Computed values

| compound | space group | method | result |
|---|---|---|---|
| Mg2HgZn5Te8 | P3m1 | PBEsol+D3(BJ) | unit cell volume 474.9 Å³; number of formula units Z 1 |
| Y<sub>2</sub>SiTe | C2/m | HSE12 | unit cell volume (8 atoms) 215.8 Å³ |
| AlB2-type BaGa<sub>2</sub> | P6/mmm | MACE-MPA-0 (machine-learned potential) | unit cell volume 87.73 Å³; number of formula units Z 1 |
| molybdenum platinum nickel silicide MoPt<sub>2</sub>Ni<sub>3</sub>Si<sub>6</sub> | P4mm | optB88-vdW | unit cell volume (12 atoms) 162.7 Å³ |
| lead magnesium lanthanum oxide PbMgLa<sub>2</sub>O<sub>5</sub> | Immm | DFT (r2SCAN) | unit cell volume 272.8 Å³; number of atoms in the cell 18 |
| indium aluminum gallium nitride In<sub>4</sub>AlGaN<sub>6</sub> | Cm | r²SCAN+rVV10 | unit cell volume (Z = 2) 330.1 Å³; volume per atom 13.75 Å³ |
| niobium germanide NbGe<sub>6</sub> | C2 | DFT (r2SCAN) | unit cell volume 3185 Å³; number of formula units Z 22 |
| calcium rhodium aluminum silicide Ca<sub>2</sub>Rh<sub>4</sub>AlSi<sub>3</sub> | P-4m2 | DFT (r2SCAN) | unit cell volume 168.2 Å³; number of atoms in the cell 10; volume per atom 16.82 Å³ |